compound  symmetry  functional  volume per atom [Å³/atom]
La₂PI₂  P3̄m1  r2SCAN+rVV10  35.3
Bi₂NiSiS₆  I4/mcm  r2SCAN+rVV10  21.0